[G0W0 with the Bethe-Salpeter equation (from r2SCAN)] rock-salt BaO in Fm-3m: calculated optical band gap (G0W0-BSE) = 3.51 eV, energy of the lowest-lying direct excitonic state at the G₀W₀+BSE level = 3.51 eV, calculated excitonic binding energy entering the optical bandgap = 0.34 eV [experiment: band gap 4.0 eV (rocksalt)]